According to r²SCAN with independent particles and HSE06's gap, ScGaO3 [C2/m] (gap: HSE06, wavelength: 589, thickness: 500) has a spread of the absorption onset energy E_onset between polarisations of 0.38 eV, an α at λ = 589 nm of 0.00 per μm, a theoretical maximum solar cell efficiency for a film 500 nm thick of 0.0 %, an ε_∞ (IPA) of 3.56 and an Abbe number of 42.7. According to r²SCAN with independent particles and HSEsol's gap, stannite-type Cu2CdSiTe4 (gap: own, wavelength: 589, thickness: 500) has a spread of the absorption onset energy E_onset between polarisations of 0.02 eV, an α at λ = 589 nm of 9.54 per μm, a theoretical maximum solar cell efficiency for a film 500 nm thick of 30.8 % and an ε_∞ (IPA) of 9.58.